When NaAlI4 (I-4) is calculated with SG4 (remark: doubtful: it relaxed to a cell whose proportions differ from the given one's by over 8%), the volume of the unit cell is 590.3 Å³ and the number of atoms in the cell is 12. When Zr2CuGeSi3 (Cmcm) is calculated with r2SCAN meta-GGA, the volume of the unit cell is 456.4 Å³ and the number of atoms in the cell is 28. When HfNbNO3 (P21) is calculated with r2SCAN meta-GGA, the volume of the unit cell is 133.6 Å³, the number of formula units Z is 2 and the volume per atom is 11.14 Å³. We ran r2SCAN meta-GGA on Ta7B2 (Pmmn) and found that its volume of the unit cell is 1084 Å³ and its number of formula units Z is 8. When RbKAgP (P21/m) is calculated with DFT-LDA, the volume of the unit cell is 218.7 Å³, the number of atoms in the cell is 8 and the volume per atom is 27.34 Å³. We ran GGA-PBEsol on RbMgAgTe2 (I-4m2) and found that its volume of the unit cell (10 atoms) is 307.5 Å³ and its volume per atom is 30.75 Å³. When Sc2Rh2H (P4/mmm) is calculated with r2SCAN meta-GGA, the volume of the unit cell (Z = 1) is 69.70 Å³ and the volume per atom is 13.94 Å³. When Cu2PdO4 (I41/a) is calculated with r²SCAN+U, the volume of the unit cell is 368.8 Å³ and the number of atoms in the cell is 28.